Calculations on W2Mg4O9 (space group C2/c) with r²SCAN+U yield a magnetization M of 0.1 Bohr magnetons per atom.